C₈H₈Cl₂CoN₄ [I4₁22, #98] by HSE06 => optical dielectric constant 2.89, optical refractive index 1.70, Δn 0.018, below-bandgap Fresnel reflectance 0.067, electronic polarisability 24.1 Å³ per formula unit
BaCu₂Sb₂ [C2/m, #12] by r2SCAN => nearest-neighbour Cu–Sb distance 2.62 Å, nearest-neighbour Ba–Cu distance 3.38 Å
NaZn₄As₃ [R-3m, #166] by HSE06 with spin–orbit coupling => intrinsic conductivity per unit relaxation time (σ/τ) at T = 600 K 0.013 ×10¹⁸ per Ω m s, intrinsic conductivity per unit relaxation time (σ/τ) at T = 900 K 0.21 ×10¹⁸ per Ω m s
CoNi [P-6m2, #187] by r2SCAN => R(450 nm) 68 %, R(550 nm) 73 %, R(633 nm) 66 %, R(650 nm) 65 %
Ba₂AlVO₆ [Fm-3m, #225], at the lattice parameters of Sr₂AlVO₆ by HSE06 => theoretical band gap 2.8 eV
BaCaAg4 [P6/mmm] by r2SCAN => hyperbolic bandwidth 0.00 eV, absorptive part ε_2 of the interband dielectric function averaged from 800 to 2500 nm 25
CuGaTeSe [Cc, #9], temperature: 600, bands: hse06, carriers: holes, doping: 19 by AMSET without the carriers' screening of phonons (r²SCAN's bands fitted to HSE06's, with spin-orbit coupling) => Seebeck coefficient calculated with AMSET at 600 K and a hole concentration of 10¹⁹ cm⁻³ 373 μV K⁻¹, maximum p-type power factor at 600 K from AMSET 25.8 μW/(cm K²), AMSET best-axis power factor S²σ at optimal hole doping at 600 K 26.9 μW/(cm K²), p-type power factor anisotropy at 600 K (AMSET, best-axis peak over worst-axis value at the same doping) 1.1, figure of merit zT at 600 K and optimal hole doping, using an assumed value of κ_l 0.82
β-La₂WO₆, Mg at the La position (Mg_La), 4a site (0.24, 0.05, 0.17), most favorable growth conditions for the defect by r²SCAN with HSE06 band edges => formation energy with the Fermi level at midgap 0.83 eV
SrCa₂WN₄ [Pmn2₁, #31], at T = 600 K by r2SCAN => frequency ω at which the normalized cumulative κ_L reaches 50% 49 cm⁻¹, frequency ω at which the normalized cumulative κ_L reaches 90% 154 cm⁻¹
Na2In2(HPO4)4·H2O [P-1] by r²SCAN shifted to the HSE06 gap => n_∞ 1.56, optical dielectric constant 2.45, index of refraction at 589 nm 1.58, long-wavelength refractive-index anisotropy 0.015, Δn(589 nm) 0.015, Abbe number 74
Li₅Ni₃Mn₂O₁₀ [P-1, #2] by r²SCAN+U => spacing between the uppermost valence band and the next one of like spin 0.01 eV
amorphous Te₁₉.₄O₆₃.₉B₁₆.₇ by r²SCAN+rVV10 (remark: a learned potential made the glass) => c_v (harmonic, 500 K) 0.555 J g⁻¹ K⁻¹, c_v (harmonic, 600 K) 0.584 J g⁻¹ K⁻¹
Ra₅Se₄S [Immm, #71] by r²SCAN+rVV10 => 4p-projected electron count per Se site in the occupied bands 5.5, occupied Se 4p band centre relative to the VBM -0.67 eV, 3p-projected electron count per S site in the occupied bands 5.5, occupied S 3p band centre relative to the VBM -0.78 eV
CaCN₂(11-20) [R-3m] deposited on SnSe₂(0001) [P-3m1] by r²SCAN+rVV10 => work per unit area to separate the interface into two free surfaces 0.37 J/m^2, shortest distance across the interface 2.99 Å, interfacial dipole shift -0.88 eV
RhPtSn2 [Pmc21] by r2SCAN (remark: metallic, and in good metals electrons carry most of the heat) => bulk-to-shear modulus ratio 2.53, speed of sound (longitudinal) 3.95 km/s, v_t 2.01 km/s, v_m 2.25 km/s, T_D 250 K, minimum lattice contribution to the thermal conductivity 0.62 W/(m·K)
(100)-oriented Li₂HgSBr₂ surface [Cmc2₁, #36] by HSE06, as a correction to r²SCAN+rVV10 (remark: from the mean of two faces 0.3 eV apart; about 0.4 eV more on a face of like energy) => surface HSE06-calculated ionization energy (IE) 7.23 eV, electron affinity χ of the lowest-energy surface calculated with HSE06 2.65 eV